With r²SCAN+rVV10, we obtain for HfTiS6 (space group Pm) (at 600 K) a median MFP of heat-carrying phonons of 23 nm, a thermal-conductivity-weighted median phonon group velocity of 2.7 km s⁻¹ and a κ-weighted median phonon relaxation time of 8.3 ps. With DFT (r2SCAN), we obtain for Pr2SiO4Te (space group No. 57) (at 600 K) a median MFP of heat-carrying phonons of 7.9 nm, a thermal-conductivity-weighted median phonon group velocity of 2.1 km s⁻¹ and a κ-weighted median phonon relaxation time of 3.5 ps.